Computed values

We ran DFT-r2SCAN on HfNbPt4 [C2/m] and found that its DOS at EF with SOC is 0.31 per eV per atom and its atomisation energy per atom including spin-orbit effects is 6.41 eV/atom. When SnGeO4 [Cmmm] is calculated with DFT (LDA), the ΔEf is -1.88 eV/atom. We ran PET-OMat-S (machine-learned potential) on Ag4CuAuNb2Te8 [I-4m2] and found that its ΔEf is -0.28 eV/atom. When Au2Zn8In [C2/m] is calculated with DFT-r2SCAN, the plasma frequency is 6.55 eV, the rms Fermi velocity ⟨v_F²⟩^(1/2) is 10.4 ×10⁵ m/s, the figure of merit ρ0λ is 12.8 ×10⁻¹⁶ Ω m², the minimum unscreened plasma frequency is 5.30 eV, the Drude plasma energy (maximum over directions) is 7.16 eV and the ρ0λ along the best axis is 11.1 ×10⁻¹⁶ Ω m². When the (001) surface of BaSrGe3 [Cmcm] (6.3 Å film) is calculated with DFT-r2SCAN, the near-Fermi-level density of states (DOS, window half-width ≈ 0.2 eV) is 0.595 states/eV per atom. When Hf2Fe [Fd-3m] is calculated with DFT-r2SCAN, the Fe spin moment magnitude (with SOC) is 2.14 μ_B. When hexagonal TiSe (10-10) on orthorhombic KCuO2 (010) is calculated with r2SCAN+rVV10, the shortest interatomic distance across the interface is 3.36 Å and the interface dipole potential step ΔV is 0.945 eV. When BaPt2GeBi [P21/m] is calculated with DFT-r2SCAN, the 44 component of the elastic stiffness tensor in Voigt notation is 30.7 GPa, the 55 component of the elastic stiffness tensor in Voigt notation is 34.9 GPa, the 66 component of the elastic stiffness tensor in Voigt notation is 26.5 GPa, the 25 component of the elastic stiffness tensor in Voigt notation is -6.6 GPa and the 35 component of the elastic stiffness tensor in Voigt notation is 4.9 GPa. When HfTi2Al5 [I4/mmm] is calculated with DFT-r2SCAN, the ΔEf is -0.46 eV/atom. We ran DFT-HSE06 on RuNi3 [I4/mmm] (remark: doubtful: the cells may be in different spin or electronic states, so their differences needn't come from the stated change) and found that its lowest q = 0 optical phonon frequency ν_opt (minus sign if imaginary) is 189.8 cm-1. When C15H14N2O3 [C2/c] is calculated with r2SCAN+rVV10 shifted to the HSE06 gap, the threshold energy for direct absorption of 1 per micrometer is 3.88 eV, the calculated offset of the absorption onset above the band gap is 0.14 eV, the threshold energy for direct absorption of 10 per micrometer is 4.20 eV, the optical absorption coefficient for vertical transitions at a wavelength of 589 nm is 0.00 per μm and the ideal PCE at 0.5 μm absorber thickness (direct transitions only) is 0.2 %. When SiO2 [P1] is calculated with HSE06+BSE, the binding energy of the first direct exciton is 1.697 eV and the BSE refractive index at 589 nm is 1.534. Experimentally, SiO2 (amorphous) has a refractive index of 1.458 (fibre core). Experimentally, SiO2 (α-quartz, P3121) has an exciton binding energy of 0.6 eV (single crystal, approximate, absorption edge minus first exciton peak). We ran r2SCAN shifted to the HSE06 gap with spin–orbit coupling on Sr2H2Po [I4/mmm] and found that its calculated offset of the absorption onset above the band gap is 0.53 eV, its threshold energy for direct absorption of 10 per micrometer is 2.93 eV, its optical absorption coefficient for vertical transitions at a wavelength of 589 nm is 2.4 per μm and its ideal PCE at 0.5 μm absorber thickness (direct transitions only) is 16.7 %. We ran DFT-r2SCAN on Rb2LiZnF6 [R-3m] and found that its magnetisation μ0M is 0.083 T and its spin polarization at EF is -100 %. We ran rVV10 on CoV2S6 [C2/m] (on the lattice of MnV2S6) and found that its nearest-neighbor distance averaged over all atoms is 2.274 Å and its average distance from the Co site to its 6 nearest neighbors is 2.313 Å. When TlNiIO6 [P312] is calculated with DFT-r2SCAN, the DOS at EF with SOC is 0.06 per eV per atom. When HfNi7 [Fm-3m] is calculated with DFT-r2SCAN, the λ at the reflectance dip is 430 nm and the reflectance R(λ_dip) is 50 %. We ran r2SCAN+U on In2CrF8 [C2/m] and found that its ΔEf is -2.76 eV/atom. When YMg2As2 [P-3m1] is calculated with DFT-r2SCAN, the unscreened free-carrier plasma energy ħω_p is 3.84 eV, the smallest principal Drude plasma energy ħω_p is 0.85 eV, the lowest-energy plasmon is 15.01 eV, the onset of interband transitions is 0.66 eV, the opaque-surface solar absorptance α_sol is 61 % and the visible light transmittance of a 10 nm film is 64 %. We ran r2SCAN with HSE06 band edges on a silicon self-interstitial in Al2Si2O7 [C2/c] (in the growth limit that most favours this defect) and found that its formation energy at the VBM for charge state +4 is -9.01 eV, its formation energy at the VBM for charge state +2 is -2.84 eV, its formation energy at the VBM for charge state +1 is 2.17 eV, its formation energy at the VBM for charge state 0 is 6.17 eV, its formation energy at the VBM for charge state -1 is 11.15 eV and its formation energy at the VBM for charge state -2 is 17.01 eV. When NbPd9Cu2 [P4/mmm] is calculated with DFT-r2SCAN, the shear modulus is 61.0 GPa, the Young's modulus is 165 GPa, the Poisson's ratio ν is 0.35, the calculated density is 11.2 g/cm³, the modulus of hydrostatic compression is 184 GPa and the elastic anisotropy (universal index) is 1.0. When Ge3O4 (1 1 0) [P42/mbc] (outermost layer Ge, subsurface O) is calculated with DFT-r2SCAN, the isotropic surface stress f (tensile positive) is -0.8 N/m. We ran DFT-r2SCAN on ScNbIr2Sb2 [Pmn21] and found that its frequency of the strongest Raman-active phonon is 212 cm-1, its area percentage of the strongest Raman peak is 14, its Raman efficiency dS/dΩ of the most intense line is 1300 ×10⁻⁹ per cm per sr, its summed Raman efficiency ΣS_i (all peaks) is 9500 ×10⁻⁹ per cm per sr and its average electronic permittivity εel is 15.95. We ran DFT-r2SCAN on the 119Sn Mössbauer spectrum of YPd2Sn2 [I4/mmm] and found that its tin isomer shift referenced to SnO2 or CaSnO3 is 1.66 mm/s, its quadrupole splitting ΔEQ of Sn is -0.71 mm/s, its Vzz at the Sn nucleus is 8.56 ×10²¹ V/m² and its ηQ(Sn) is 0.00.